{"formula": "Cu3Mg2Pd3", "sg": "Pmmm, No. 47", "xc": "r2SCAN", "nearest neighbours (Cu–Cu) [Å]": 2.62, "nearest neighbours (Mg–Pd) [Å]": 2.63, "nearest neighbours (Pd–Cu) [Å]": 2.66}
{"formula": "Ca2InPt2", "sg": "C2/c, No. 15", "xc": "r2SCAN", "nearest neighbours (Pt–Pt) [Å]": 2.63, "nearest neighbours (Pt–In) [Å]": 2.71, "nearest neighbours (Ca–Pt) [Å]": 3.03}
{"formula": "BiPSi", "sg": "Cc, No. 9", "xc": "r2SCAN+rVV10", "nearest neighbours (Si–P) [Å]": 2.25, "nearest neighbours (Si–Bi) [Å]": 2.72}
{"formula": "Ge2LaPdRh", "sg": "P4/nmm, No. 129", "xc": "r2SCAN", "nearest neighbours (Rh–Ge) [Å]": 2.44, "nearest neighbours (Pd–Ge) [Å]": 2.56, "nearest neighbours (La–Ge) [Å]": 3.26}
{"formula": "Tb(SO4)F·H2O", "sg": "P21/c, No. 14", "xc": "r2SCAN", "nearest neighbours (H–O) [Å]": 0.97, "nearest neighbours (S–O) [Å]": 1.46, "nearest neighbours (Tb–F) [Å]": 2.22}
{"formula": "Mg2ScZr2", "sg": "I4/mmm, No. 139", "xc": "r2SCAN", "nearest neighbours (Mg–Mg) [Å]": 3.11, "nearest neighbours (Mg–Zr) [Å]": 3.19, "nearest neighbours (Sc–Sc) [Å]": 3.19}